DFT results

ScTa8 (I4/mmm) / DFT-r2SCAN / unit cell volume (Z = 2) 333.9 Å³
Hf2Te3 (R-3) / r2SCAN+rVV10 / unit cell volume (hexagonal axes) 827.1 Å³ / number of atoms in the cell 30 / volume per atom 27.57 Å³